CrNb<sub>2</sub>Se<sub>4</sub> (No. 12) was studied in r²SCAN, where its 44 component of the elastic stiffness tensor in Voigt notation equals 55.6 GPa, its 55 component of the elastic stiffness tensor in Voigt notation equals 44.9 GPa, its 66 component of the elastic stiffness tensor in Voigt notation equals 35.1 GPa, its 15 component of the elastic stiffness tensor in Voigt notation equals -9.8 GPa, its 25 component of the elastic stiffness tensor in Voigt notation equals 9.1 GPa and its 35 component of the elastic stiffness tensor in Voigt notation equals 2.7 GPa.

Within r²SCAN, LaScZn<sub>2</sub>In<sub>2</sub> (No. 156) is found to have a mean atoms-in-molecules (AIM) charge on La of 1.37 e, a mean atoms-in-molecules (AIM) charge on Sc of 1.47 e, a mean atoms-in-molecules (AIM) charge on Zn of -0.60 e and a mean atoms-in-molecules (AIM) charge on In of -0.82 e.